Compound & Symmetry & System & Theory & Result \\
\hline
tetragonal ReO2 & - & - & r2SCAN, from the optical spectrum & plasma frequency of the conduction electrons 5.34 eV \\
tetragonal Be2Ta3 & P4/mbm & - & r2SCAN meta-GGA & unscreened Drude plasma energy 4.76 eV; minimum unscreened plasma energy over polarizations 4.17 eV; first (lowest) plasmon energy 21.26 eV; localised surface plasmon Q factor (−ε1/ε2) for 633 nm light 0.24; solar absorptance αs (opaque) 42 %; visible light transmission (VLT) through a 10 nm film 36 % \\
Cu2CdGeTe2Se2 & C2 & (11-1) surface, ending in CuSe over CuTe, from the bulk band edges & HSE06 hybrid DFT & E_vac − E_CBM 5.06 eV \\
Mg2HgZn2Te5 & I-4m2 & - & r2SCAN meta-GGA & formation energy per atom -0.67 eV atom⁻¹ \\
tetragonal Fe2SrS4 & I422 & - & r2SCAN meta-GGA & bulk modulus B0 39 GPa \\
cubic Pt32O & Pm-3m & no spin & r2SCAN meta-GGA & mean atomic volume 15.2 Å³/atom \\
Ta2Fe3Sn & P63/mmc & - & r2SCAN meta-GGA & density of electronic states at εF 0.71 per eV per atom \\
trigonal RuPtSrO6 & P312 & at 300 K & r2SCAN meta-GGA & median group speed of heat-carrying modes in the direction of best heat conduction 2.0 km s⁻¹; median relaxation time of heat-carrying phonons along the highest-κ direction 9.3 ps \\
Ge4TeSe3 & Pmn21 & (100) surface, ending in Ge2Se2 over Ge2TeSe, from the bulk band edges & HSE06 hybrid DFT & surface ionisation energy 4.59 eV \\
triclinic C4H18N2O9P2Zn & P-1 & - & r2SCAN with spin–orbit coupling & VB spin splitting 0.00 meV; valence-band spin-splitting coefficient α 0.00 eV Å; spin splitting of the conduction band 0.00 meV; CB spin-splitting coefficient α 0.00 eV Å \\
trigonal Th2N2S & P-3m1 & - & strained cells' stresses (r2SCAN+rVV10) & longitudinal elastic constant supplied to AMSET 223 GPa \\
monoclinic ordered Ga0.75Al0.25N & Pm & C_{N}, site 1a at 0.88 0 0.67 & r2SCAN with HSE06 band edges & E_ZPL (electron capture, initial charge 0) 2.47 eV; E_rel (e⁻ capture at q = 0) 0.36 eV; average phonon energy for electron capture in charge state 0 65 meV; lower limit of the Huang-Rhys parameter for electron capture at q = 0 5.5; free-to-bound emission peak (radiative electron capture, initial q = 0) 2.12 eV \\
tetragonal Eu4AsS3 & I4/mmm & - & r2SCAN+rVV10 & mean atomic volume 25.5 Å³/atom \\
orthorhombic AlY2O4Cl & Pbcm & - & r2SCAN+rVV10 & net magnetic moment μ 0.00 μB per atom \\
tetragonal Cu3Pt4Ni & I4/mmm & - & r2SCAN meta-GGA & absolute value of the spin moment μS at the Ni site (SOC included) 1.04 μB; absolute value of the spin moment μS at the Pt site (SOC included) 0.14 μB \\
TaMoO4 & I41md & (100) surface, ending in O over TaMoO2, from the bulk band edges & r2SCAN+U & E_vac − E_CBM 4.67 eV \\
tetragonal AuTa2 & I4/mmm & - & r2SCAN meta-GGA & Ta 5d partial density of states at the Fermi level per eV per Ta atom 0.60; Au 5d partial density of states at the Fermi level per eV per Au atom 0.10 \\
monoclinic Sc6GeS3 & C2/m & - & r2SCAN meta-GGA & bulk modulus B0 77 GPa \\
tetragonal In5Mg3Ba2 & P-4m2 & - & r2SCAN meta-GGA & imaginary part of the dielectric constant due to interband transitions at 3 eV 13; imaginary part of the dielectric constant due to interband transitions at 5 eV 3.1 \\
tetragonal GaNi6Nb & P4/mmm & - & r2SCAN meta-GGA & optical dielectric constant (real part, 633 nm) -12; optical dielectric constant (imaginary part, 633 nm) 34 \\
RuPb2 & I4/mcm & - & PBEsol+DMFT & highest long-lived on-site d-electron moment in the paramagnetic (PM) phase 0.210 μB; largest unscreened (instantaneous) d-shell local moment 1.501 μB; effective mass enhancement 1.219 \\
monoclinic Zn2RhLa8 & C2/m & - & r2SCAN meta-GGA & unscreened Drude plasma energy 2.29 eV; minimum unscreened plasma energy over polarizations 2.03 eV; first (lowest) plasmon energy 10.60 eV; localised surface plasmon Q factor (−ε1/ε2) for 633 nm light 0.43; solar absorptance αs (opaque) 35 %; visible light transmission (VLT) through a 10 nm film 20 % \\
tetragonal Nb5Si3 & I4/mcm & (213) facet & r2SCAN meta-GGA & E_surf 2.37 J m-2 \\
NiO2 & - & S_{O} in a sheet, 1 in 24 & r2SCAN meta-GGA & substitutional energy 1.17 eV \\